Computed values

Fm-3m La(100) on Pa-3 PtAs2(100) was studied in r2SCAN+rVV10 (remark: this method failed a lab check: work of separation), where its work of separation equals 2.73 J/m^2. Bi2FePdO6 (space group Pm) was studied in r2SCAN+U+rVV10, where its max. atomic moment equals 3.76 Bohr magnetons, its magnetisation μ0M equals 0.00 T and its FM stabilisation energy against the most favourable competing order equals -114 meV per magnetic atom. Within r2SCAN+D3(BJ), trigonal S2Se5TeZr4 (space group P3m1, trigonal) (-1.5% (0001) biaxial strain) is found to have a density of states N(E) averaged over approximately EF ± 0.4 eV of 0.185 states/eV per atom, a strain energy of 5.225 meV/atom and an average in-plane stress (σxx + σyy)/2 (tensile > 0) of -2.072 GPa. Within PBEsol, ScSbSe3 (space group P21/m) is found to have a transverse sound velocity vt of the polycrystalline aggregate of 1.683 km s⁻¹ and a Debye temperature from elastic constants of 187.1 K.